Crystal	Space group	Theory	Result
C10H4Br4N2	P-1, #2	HSE	calculated direct band gap 4.64 eV; calculated energy gap including spin-orbit interaction 4.50 eV
Tl2CsTeSe	P21/m, #11	r2SCAN+rVV10	N(EF) including spin-orbit coupling 0.16 per eV per atom